Simulation summary

PET-OMat-S (machine-learned potential) run on CsNaGe2H6 in Pm finished: min. optical phonon freq. at Γ (imag. as negative) = -72.43 cm^-1
DFT (LDA) run on CaRh2P2 in I4/mmm finished: min. optical phonon freq. at Γ (imag. as negative) = 104.0 cm^-1
DFT-PBEsol run on ZrZnSb2 in Amm2 finished: min. optical phonon freq. at Γ (imag. as negative) = 71.99 cm^-1
DFT-HSE06 run on CsRbNa2BrCl3 in Cm finished: min. optical phonon freq. at Γ (imag. as negative) = 48.64 cm^-1